Computed values

According to r2SCAN, Ca3AgZn in No. 11 has an average QTAIM charge of Ca of 1.25 e, an average QTAIM charge of Ag of -2.39 e and an average QTAIM charge of Zn of -1.37 e.